Calculated properties

Compound, Symmetry, System, Functional, Remark, Result
BiAlTeCl4, I-4, (112) surface, r2SCAN, -, surface energy σ 0.12 J/m^2
lanthanum rhodium silicide LaRh5Si2, "Immm, orthorhombic", -, r2SCAN, -, Rh–Si nearest-neighbor distance 2.29 Å; La–Rh nearest-neighbor distance 3.16 Å
intermetallic Pd6AuAl2, "C2/m, monoclinic", -, r2SCAN, -, Pd 4d electron count per atom (filled states) 9.4; centre of gravity of the occupied Pd 4d states with respect to the Fermi energy -2.91 eV; Au 5d electron count per atom (filled states) 9.7; centre of gravity of the occupied Au 5d states with respect to the Fermi energy -4.71 eV; Al 3p electron count per atom (filled states) 2.0; centre of gravity of the occupied Al 3p states with respect to the Fermi energy -3.99 eV
MoNi4/Ge(110) Schottky contact, -, -, r2SCAN with HSE06 band edges, this method failed its lab check, Schottky barrier height for electrons 0.57 eV; Schottky barrier height for holes 0.08 eV
intermetallic Sc2FeGa8, "P4/mmm, tetragonal", -, r2SCAN with spin–orbit coupling, -, magnetic anisotropy constant K -0.17 MJ/m³; magnetic anisotropy energy (MAE) -0.19 meV per magnetic atom
intermetallic NiPd5Al6, "Immm, orthorhombic", -, r2SCAN, -, 3d-projected local density of states at the Fermi level per eV per nickel atom 0.49; 4d-projected local density of states at the Fermi level per eV per palladium atom 0.19; 3p-projected local density of states at the Fermi level per eV per aluminum atom 0.28
Eu(SCN)2, "C2/c, monoclinic", -, r2SCAN, -, Eu-projected mean phonon frequency 84 cm⁻¹; C-projected mean phonon frequency 750 cm⁻¹; N-projected mean phonon frequency 545 cm⁻¹; S-projected mean phonon frequency 234 cm⁻¹
Sr2Gd2Ge2O, "I4/mmm, tetragonal", -, r2SCAN, -, net spin moment 2.00 μ_B/atom
ScAg on GaN(0001), -, -, r2SCAN, -, interfacial energy σ -1.12 J/m^2
CaH2P2O7, "C2/c, monoclinic", "Cl(O) center, site 8f at 0.19 0.17 0.17, in the growth that favours it most", r2SCAN with HSE06 band edges, -, midgap formation energy 2.52 eV
TlAsBr4, "C2/c, monoclinic", -, r2SCAN+rVV10, -, electron DOS mass mde 1.4 m₀; effective DOS Nc (T = 300 K) 4e+19 cm^-3; energy offset of the second conduction band from the first 0.07 eV; hole effective mass 0.61 m₀; valence-band density-of-states effective mass 1.6 m₀; effective DOS Nv (T = 300 K) 5.2e+19 cm^-3
hafnium gold silicide Hf2AuSi2, "P4/mbm, tetragonal", -, r2SCAN, -, hafnium electric field gradient (Vzz) 9.63 ×10²¹ V/m²; ηQ(Hf) 0.90; size of the Hf NMR quadrupolar coupling CQ 785 MHz; Hf NQR frequency ν_NQR (highest line) 153 MHz; silicon electric field gradient (Vzz) -3.21 ×10²¹ V/m²
thallium lead iron fluoride TlPbFeF6, "P3, trigonal", -, r2SCAN+U, -, mean Bader charge on thallium atoms 0.91 e; mean Bader charge on lead atoms 1.61 e; mean Bader charge on iron atoms 2.11 e; mean Bader charge on fluorine atoms -0.77 e
Ba4Nb2TeO12, "R3m, rhombohedral", "K(Ba) center, site 3a at 0 0 0.15", r2SCAN with HSE06 band edges, further charges may be stable, "zero-phonon energy for electron capture at a centre of charge 0 3.52 eV; relaxation energy for electron capture in charge state 0 1.11 eV; mean phonon energy of the q → q − 1 electron-capture transition with q = 0 55 meV; Huang–Rhys factor S (lower bound, electron capture, q = 0) 20.3; classical barrier for electron capture by multiphonon emission at a center of charge 0 1.31 eV; emission peak energy for radiative electron capture in charge state 0 2.41 eV"
Y4MgMn3O12, P-1, -, r2SCAN+U, -, me* at 10° from [1−10] 0.99 m₀; me* along c 1.2 m₀; me* at 13° from [110] 1.6 m₀
radium zirconium oxide Ra2ZrO4, "I4/mmm, tetragonal", -, HSE06, -, net spin moment 0.00 μ_B/atom
Cd2Zn2Te3Se, "C2, monoclinic", p-type carriers, HSE06 with spin–orbit coupling, -, maximum power factor per unit relaxation time (PF/τ) at room temperature 5.6 ×10¹⁰ W/(m K² s); maximum power factor per unit relaxation time (PF/τ) at 600 K 17 ×10¹⁰ W/(m K² s); maximum power factor per unit relaxation time (PF/τ) at 900 K 31 ×10¹⁰ W/(m K² s)
MgAg4Zn5, P4/mmm, -, r2SCAN, -, 4d-projected local density of states at the Fermi level per eV per silver atom 0.031; 3d-projected local density of states at the Fermi level per eV per zinc atom 0.004
Pm-3m SrZrO3(100) on Fm-3m PbTe(100), -, -, r2SCAN+rVV10, -, W_sep 0.67 J/m^2; shortest interfacial contact distance 2.36 Å; interface dipole (ID) -0.72 eV
C10H8O8Zn, C2/c, -, HSE06, -, calculated minimum direct band gap 2.89 eV; calculated band-gap energy (incl. SOC) 2.86 eV
Ga3SbAs2, Imm2, -, r2SCAN+rVV10, -, E_form -0.34 eV per atom
Tl2WOCl5, "I4mm, tetragonal", -, r2SCAN+U+rVV10, -, Tl 6s electron count per atom (filled states) 2.0; occupied Tl 6s band centre relative to the VBM -3.37 eV; Tl 6p electron count per atom (filled states) 0.5; occupied Tl 6p band centre relative to the VBM -2.90 eV; W 5d electron count per atom (filled states) 3.6; occupied W 5d band centre relative to the VBM -4.04 eV
manganese ruthenium gallium germanide Mn2Ru4GaGe, "R-3m, rhombohedral", -, r2SCAN, -, Im ε_inter at ħω = 3 eV 21; Im ε_inter at ħω = 5 eV 7.7
intermetallic LaNi2Sn, "Pnma, orthorhombic", -, r2SCAN, -, CIELAB lightness 78; CIELAB red-green coordinate a* 1; b* value 5; chroma (C*ab) 5